DFT results

When a-Sc₂O₃ on a 1L-WSe₂ substrate is calculated with dielectric-dependent PBE0 (remark: a learned potential made the glass; this method failed its lab check), the theoretical energy gap of the insulator is 5.777 eV.
When a-AlGaO₃ on a 1L-MoTe₂ substrate is calculated with dielectric-dependent PBE0 (remark: a learned potential made the glass; this method failed its lab check), the theoretical energy gap of the insulator is 5.827 eV.
When a-Hf₀.₈Ti₀.₂O₂ on a 4H-SiC substrate is calculated with dielectric-dependent PBE0 (remark: a learned potential made the glass), the theoretical energy gap of the insulator is 5.59 eV.
We ran dielectric-dependent PBE0 on a-Sc₀.₆La₀.₄O₁.₅ on a Si substrate (remark: a learned potential made the glass; this method failed its lab check) and found that its theoretical energy gap of the insulator is 5.618 eV.
We ran dielectric-dependent PBE0 on a-Ga₀.₉Ta₀.₁O₁.₆ on a 1L-MoSe₂ substrate (remark: a learned potential made the glass; this method failed its lab check) and found that its theoretical energy gap of the insulator is 4.999 eV.
We ran dielectric-dependent PBE0 on amorphous B0.6Hf0.4O1.7 on 4H-SiC (remark: a learned potential made the glass) and found that its theoretical energy gap of the insulator is 7.887 eV.
We ran dielectric-dependent PBE0 on amorphous Ga0.6Ge0.4O1.7 on GaN (remark: a learned potential made the glass) and found that its theoretical energy gap of the insulator is 5.678 eV.
We ran dielectric-dependent PBE0 on a-Si₀.₈Nd₀.₂O₁.₉ on a 4H-SiC substrate (remark: a learned potential made the glass; 4f levels left out) and found that its theoretical energy gap of the insulator is 7.942 eV.
We ran dielectric-dependent PBE0 on a-Ti₀.₈Al₀.₂O₁.₉ on a 3C-SiC substrate (remark: a learned potential made the glass; this method failed its lab check) and found that its theoretical energy gap of the insulator is 4.719 eV.
When a-AlO₁.₀₉N₀.₂₇ on a 1L-MoSe₂ substrate is calculated with dielectric-dependent PBE0 (remark: a learned potential made the glass; this method failed its lab check), the theoretical energy gap of the insulator is 5.926 eV.
When a-Ga₀.₈Hf₀.₂O₁.₆ on a Ge substrate is calculated with dielectric-dependent PBE0 (remark: a learned potential made the glass; this method failed its lab check), the theoretical energy gap of the insulator is 5.076 eV.
When amorphous Si0.6Ta0.4O1.89N0.21 on 4H-SiC is calculated with dielectric-dependent PBE0 (remark: a learned potential made the glass), the theoretical energy gap of the insulator is 6.298 eV.
We ran dielectric-dependent PBE0 on amorphous HfO2 on InAlAs2 (remark: a learned potential made the glass; this method failed its lab check) and found that its theoretical energy gap of the insulator is 6.232 eV.
When a-Hf₀.₈Al₀.₂O₁.₃₈N₀.₃₅ on a 4H-SiC substrate is calculated with dielectric-dependent PBE0 (remark: a learned potential made the glass), the theoretical energy gap of the insulator is 4.871 eV.